Computed values

| compound | symmetry | method | result |
|---|---|---|---|
| CdSnO2 | Pmm2 | HSE06+D3(BJ) | calculated smallest direct gap 1.204 eV |
| Sr2RhPd3In4 | P-4m2 | r²SCAN | ε1 at 633 nm -11; absorptive part ε2 of the complex permittivity for 633 nm light 11 |